Computed values

crystal & symmetry & theory & result \\
\hline
Sc2TaB6 & P6/mmm & r2SCAN meta-GGA & Im ε$_{inter}$ at ħω = 3 eV 15; Im ε$_{inter}$ at ħω = 5 eV 7.5 \\
SrScPt2Zn & I-4m2 & r2SCAN meta-GGA & Im ε$_{inter}$ at ħω = 3 eV 11; Im ε$_{inter}$ at ħω = 5 eV 7.9 \\
Gd2Pt & Pnma & r2SCAN meta-GGA & Im ε$_{inter}$ at ħω = 3 eV 8.0; Im ε$_{inter}$ at ħω = 5 eV 9.3 \\
Ga$_{12}$PtSc$_{4}$ & Im-3m & r2SCAN meta-GGA & Im ε$_{inter}$ at ħω = 3 eV 19; Im ε$_{inter}$ at ħω = 5 eV 11 \\
Cu$_{2}$InMg & Fm-3m & r2SCAN meta-GGA & Im ε$_{inter}$ at ħω = 0.5 eV 27; Im ε$_{inter}$ at ħω = 0.75 eV 13; Im ε$_{inter}$ at ħω = 1 eV 4.7; Im ε$_{inter}$ at ħω = 1.25 eV 4.4; Im ε$_{inter}$ at ħω = 1.5 eV 5.6; Im ε$_{inter}$ at ħω = 2 eV 35 \\
Pd$_{14}$ScZr & P4/mmm & r2SCAN meta-GGA & Im ε$_{inter}$ at ħω = 0.5 eV 93; Im ε$_{inter}$ at ħω = 0.75 eV 54; Im ε$_{inter}$ at ħω = 1 eV 40; Im ε$_{inter}$ at ħω = 1.25 eV 28; Im ε$_{inter}$ at ħω = 1.5 eV 20; Im ε$_{inter}$ at ħω = 2 eV 24 \\
Ca3MgO & Pm-3m & r2SCAN meta-GGA & Im ε$_{inter}$ at ħω = 0.5 eV 11; Im ε$_{inter}$ at ħω = 0.75 eV 4.0; Im ε$_{inter}$ at ħω = 1 eV 2.3; Im ε$_{inter}$ at ħω = 1.25 eV 1.9; Im ε$_{inter}$ at ħω = 1.5 eV 2.7; Im ε$_{inter}$ at ħω = 2 eV 10 \\
GaPdPt$_{2}$ & Fmmm & r2SCAN meta-GGA & Im ε$_{inter}$ at ħω = 0.5 eV 76; Im ε$_{inter}$ at ħω = 0.75 eV 47; Im ε$_{inter}$ at ħω = 1 eV 29; Im ε$_{inter}$ at ħω = 1.25 eV 27; Im ε$_{inter}$ at ħω = 1.5 eV 31; Im ε$_{inter}$ at ħω = 2 eV 36 \\
AlCa$_{8}$Zn$_{2}$ & Immm & r2SCAN meta-GGA & Im ε$_{inter}$ at ħω = 3 eV 4.2; Im ε$_{inter}$ at ħω = 5 eV 3.3 \\
La4PTeS2 & P2/m & r2SCAN+rVV10 & Im ε$_{inter}$ at ħω = 0.5 eV 39; Im ε$_{inter}$ at ħω = 0.75 eV 27; Im ε$_{inter}$ at ħω = 1 eV 12; Im ε$_{inter}$ at ħω = 1.25 eV 5.7; Im ε$_{inter}$ at ħω = 1.5 eV 2.9; Im ε$_{inter}$ at ħω = 2 eV 1.7 \\
AlCa$_{2}$Rh & R3m & r2SCAN+rVV10 & Im ε$_{inter}$ at ħω = 3 eV 5.8; Im ε$_{inter}$ at ħω = 5 eV 2.7 \\
CuIrRhS$_{4}$ & Imma & r2SCAN meta-GGA & Im ε$_{inter}$ at ħω = 0.5 eV 27; Im ε$_{inter}$ at ħω = 0.75 eV 13; Im ε$_{inter}$ at ħω = 1 eV 3.6; Im ε$_{inter}$ at ħω = 1.25 eV 3.6; Im ε$_{inter}$ at ħω = 1.5 eV 5.6; Im ε$_{inter}$ at ħω = 2 eV 7.0 \\
Sr3Cu2Si3 & Cmcm & r2SCAN meta-GGA & Im ε$_{inter}$ at ħω = 0.5 eV 26; Im ε$_{inter}$ at ħω = 0.75 eV 17; Im ε$_{inter}$ at ħω = 1 eV 18; Im ε$_{inter}$ at ħω = 1.25 eV 15; Im ε$_{inter}$ at ħω = 1.5 eV 14; Im ε$_{inter}$ at ħω = 2 eV 13 \\
Ca$_{2}$Ge$_{3}$Pt$_{4}$Y & P-4m2 & r2SCAN meta-GGA & Im ε$_{inter}$ at ħω = 3 eV 12; Im ε$_{inter}$ at ħω = 5 eV 7.0 \\
Al$_{3}$Cu & P4$_{2}$/n & r2SCAN meta-GGA & Im ε$_{inter}$ at ħω = 3 eV 12; Im ε$_{inter}$ at ħω = 5 eV 3.5 \\
SrPdAgSb2 & I-4m2 & r2SCAN+rVV10 & Im ε$_{inter}$ at ħω = 0.5 eV 11; Im ε$_{inter}$ at ħω = 0.75 eV 13; Im ε$_{inter}$ at ħω = 1 eV 13; Im ε$_{inter}$ at ħω = 1.25 eV 24; Im ε$_{inter}$ at ħω = 1.5 eV 20; Im ε$_{inter}$ at ħω = 2 eV 11 \\
Mg2Pd4AuTe & R-3m & r2SCAN meta-GGA & Im ε$_{inter}$ at ħω = 0.5 eV 52; Im ε$_{inter}$ at ħω = 0.75 eV 47; Im ε$_{inter}$ at ħω = 1 eV 30; Im ε$_{inter}$ at ħω = 1.25 eV 18; Im ε$_{inter}$ at ħω = 1.5 eV 16; Im ε$_{inter}$ at ħω = 2 eV 12 \\
LaPdAuSn2 & P21/m & r2SCAN meta-GGA & Im ε$_{inter}$ at ħω = 3 eV 12; Im ε$_{inter}$ at ħω = 5 eV 7.5 \\
BS$_{4}$Y$_{5}$ & I4/m & r2SCAN meta-GGA & Im ε$_{inter}$ at ħω = 3 eV 4.8; Im ε$_{inter}$ at ħω = 5 eV 4.9 \\
NbNi$_{2}$V & P4/mmm & r2SCAN meta-GGA & Im ε$_{inter}$ at ħω = 0.5 eV 55; Im ε$_{inter}$ at ħω = 0.75 eV 60; Im ε$_{inter}$ at ħω = 1 eV 53; Im ε$_{inter}$ at ħω = 1.25 eV 48; Im ε$_{inter}$ at ħω = 1.5 eV 38; Im ε$_{inter}$ at ħω = 2 eV 19 \\
FeLa$_{2}$NPt & P4/mmm & r2SCAN meta-GGA & Im ε$_{inter}$ at ħω = 3 eV 12; Im ε$_{inter}$ at ħω = 5 eV 8.3 \\
In$_{3}$RuY$_{2}$ & P6$_{3}$/mmc & r2SCAN meta-GGA & Im ε$_{inter}$ at ħω = 3 eV 16; Im ε$_{inter}$ at ħω = 5 eV 9.6 \\
MoRuTaV & P4mm & r2SCAN meta-GGA & Im ε$_{inter}$ at ħω = 3 eV 23; Im ε$_{inter}$ at ħω = 5 eV 14 \\
AlZn$_{5}$ & C2/m & r2SCAN meta-GGA & Im ε$_{inter}$ at ħω = 3 eV 13; Im ε$_{inter}$ at ħω = 5 eV 1.6 \\